Computed values

Task: estimate the HSE result for the Sr 3d5/2 core level of pseudowollastonite-type SrGeO3 (space group C2/c).
Answer: core-electron binding energy (CEBE) measured from the VB top 129.14 eV

Q: What does r²SCAN give for monoclinic ordered Cu2MgSi0.5Ge0.5S4 (space group Pm, no. 6) (remark: without LO-TO splitting)?
A: The highest-frequency Γ mode without LO–TO splitting is 503 1/cm.